DFT results

crystal	space group	method	remark	result
Co$_{3}$Mn$_{4}$O$_{14}$	C2	r2SCAN+U+rVV10	-	magnetic moment 0.00 μB/formula unit
Ho$_{2}$NiSi$_{3}$	Fmmm	r²SCAN	4f moments left out	net magnetic moment 0.00 μB/formula unit